Computed values

A neutral silver vacancy (V_Ag) in Zn2Ag2Ca (No. 139) (25-atom cell) was studied in optB86b-vdW, where its density of states within about 0.4 eV of the Fermi level equals 0.458 states/eV per atom.
Within r²SCAN+rVV10, a bilayer with PtSeS on top of MoSe2 is found to have a binding energy of 16.35 meV/Å², a spacing of 3.39 Å and an interface dipole of 0.16 eV.
Within r²SCAN+rVV10 with HSE06 band edges, substitutional antimony on the germanium site (Sb_Ge) in CdCu2GeTe2Se2 (No. 42) is found to have an emission width at 300 K (hole capture at charge 0) of 0.21 eV.
Hf5GaSb3 (P63/mcm) was studied in r2SCAN, where its rms displacement along one axis at 0 K (Hf) equals 0.031 Å, its rms displacement along one axis at 0 K (Ga) equals 0.038 Å and its rms displacement along one axis at 0 K (Sb) equals 0.033 Å.